Simulation summary

Lu2BeO4 (space group I-42d) was studied in HSE06, where its calculated minimum direct band gap equals 5.69 eV. Within HSE06, Al2MoO4(SeO3)2 (space group Pnma) is found to have a calculated minimum direct band gap of 5.00 eV and a calculated E_gap with SO coupling of 5.00 eV. Within HSE06, Pb2Hf3O8 (space group C2/m) is found to have a calculated minimum direct band gap of 4.72 eV. MgAl2GeN4 (space group I-42m) was studied in HSE06, where its calculated minimum direct band gap equals 4.71 eV and its calculated E_gap with SO coupling equals 4.70 eV.